First-principles data

| Compound | Space group | Functional | Remark | Result |
|---|---|---|---|---|
| Ca3N2 | Ia-3 | r2SCAN | - | total magnetic moment 0.00 μB/formula unit |
| terbium metaborate (TbB3O6) | C2, monoclinic | r2SCAN | 4f moments left out | magnetic moment 0.00 μB/formula unit |
| Co3Pd | Imm2, orthorhombic | LDA | another spin order may be lower | total magnetic moment 5.40 μB per formula unit |
| D03 Mn3Ga | - | LDA | - | total magnetic moment 0.04 μB/formula unit |